DFT results

monoclinic TiSnSi₂O₇ (space group C2) by SevenNet-0 (machine-learned potential) -> volume of the unit cell 268.7 Å³, number of formula units Z 2
tetragonal MnLa₂O₄ (space group I4/mmm) by GGA-PBEsol (remark: not the ground state) -> volume of the unit cell (14 atoms) 199.0 Å³
orthorhombic Lu₂SeS₂ (space group Immm) by r2SCAN+rVV10 -> volume of the unit cell (10 atoms) 252.0 Å³
hexagonal CuCaSb (space group P6₃/mmc) by r²SCAN -> volume of the unit cell 140.2 Å³, number of formula units Z 2
K2ZrF6 (space group I4/mmm) by HSE -> volume of the unit cell 431.5 Å³, number of atoms in the cell 18
tetragonal Sn₃Si (space group I4̄2d) by GAM -> volume of the unit cell 408.3 Å³, number of atoms in the cell 16
rhombohedral Ag₂CuSn₃ (space group R3̄c) by r²SCAN -> volume of the unit cell (hexagonal axes) 779.4 Å³, number of formula units Z 6, volume per atom 21.65 Å³
rhombohedral AlBiSc₂O₆ (space group R3) by MACE-MPA-0 (machine-learned potential) -> volume of the unit cell (hexagonal axes) 359.5 Å³, number of formula units Z 3